Simulation summary

TaW6 (No. 12) by DFT-PBEsol -> unit cell volume (Z = 2) 222.4 Å³
La2Pt2Mg (No. 12) by DFT-PBEsol -> unit cell volume 230.8 Å³, number of formula units Z 2
Th8O (No. 225) by DFT-r2SCAN -> unit cell volume (Z = 4) 1058 Å³
BaCaSbH (No. 187) by SCAN+rVV10 -> unit cell volume (Z = 1) 112.9 Å³
Yb3Mg3Ga2Ge (No. 189) by DFT-r2SCAN -> unit cell volume (9 atoms) 204.8 Å³
TaZn3 (No. 187) by DFT-HSE06 -> unit cell volume (Z = 1) 63.98 Å³, volume per atom 15.99 Å³
AgMoO2(AsO4) (Pca21) by r2SCANh -> unit cell volume (72 atoms) 1007 Å³
Ba2ZnNpO6 (Fm-3m) by DFT-r2SCAN -> unit cell volume (Z = 4) 584.0 Å³, volume per atom 14.60 Å³
Ba2AgMoO6 (No. 128) by r2SCAN+U -> unit cell volume (Z = 2) 289.6 Å³, volume per atom 14.48 Å³
boron phosphide (No. 187) by rev-vdW-DF2 -> unit cell volume (Z = 2) 63.81 Å³
Rb3YF7 (Cm) by DFT-r2SCAN -> unit cell volume 438.5 Å³, number of atoms in the cell 22
Cu3Sn (No. 62) by DFT-r2SCAN -> unit cell volume (Z = 4) 233.9 Å³
layered perovskite KLaTiO4 by DFT-PBE -> unit cell volume (Z = 2) 203.4 Å³, volume per atom 14.53 Å³
LiBe4AlN4 (No. 13) by DFT-r2SCAN -> unit cell volume (Z = 2) 138.8 Å³
Al5PAs4 (R3m) by PET-OMat-S (machine-learned potential) -> unit cell volume (hexagonal axes, 30 atoms) 689.7 Å³, volume per atom 22.99 Å³
Au3VS3Se (No. 160) by vdW-DF3-opt1 -> unit cell volume (hexagonal axes) 592.0 Å³, number of formula units Z 3
Sr2MnAuTe2F3 (No. 166) by r2SCAN+rVV10 -> unit cell volume (hexagonal axes, 54 atoms) 1193 Å³, volume per atom 22.09 Å³
mercuric sulfate (No. 216) by DFT-PBEsol -> unit cell volume 598.2 Å³, number of atoms in the cell 24, volume per atom 24.93 Å³
SrPdSb (No. 187) by SCAN -> unit cell volume (Z = 1) 79.78 Å³
sodium antimony disulfide (No. 7) by rev-vdW-DF2 -> unit cell volume 194.5 Å³, number of atoms in the cell 8
Sc2InAl3N6 (No. 6) by r2SCAN+D3(BJ)-ATM -> unit cell volume 119.6 Å³, number of formula units Z 1, volume per atom 9.965 Å³
ordered Zr1.25Ti0.75GeO6 (No. 5) by DFT-r2SCAN -> unit cell volume (72 atoms) 749.5 Å³
Rb3ReF8 (P63mc) by DFT-r2SCAN -> unit cell volume (24 atoms) 413.3 Å³, volume per atom 17.22 Å³
Ge7C (No. 38) by DFT-HSE06 -> unit cell volume 319.7 Å³, number of formula units Z 2
InGaMgO4 (R3m) by PET-OMat-S (machine-learned potential) -> unit cell volume (hexagonal axes, Z = 3) 254.0 Å³
YLiSi (No. 189) by PET-OMat-S (machine-learned potential) -> unit cell volume (Z = 3) 181.0 Å³
Co2Al5 (No. 194) by EAM (force field) (remark: doubtful: it relaxed to a cell whose proportions differ from the given one's by over 8%) -> unit cell volume 439.6 Å³, number of formula units Z 4
Li4MgReO6 (No. 5) by DFT-r2SCAN -> unit cell volume (24 atoms) 214.3 Å³
wurtzite zinc telluride by DFT (LDA) -> unit cell volume (4 atoms) 109.4 Å³
HoAu4 (No. 62) by DFT-PBE -> unit cell volume (20 atoms) 391.0 Å³, volume per atom 19.55 Å³
La2PdZn2 (No. 12) by PET-OMAD-S (machine-learned potential) -> unit cell volume (10 atoms) 220.1 Å³, volume per atom 22.01 Å³
ZnHfSb (No. 129) by DFT-PBEsol -> unit cell volume (6 atoms) 122.7 Å³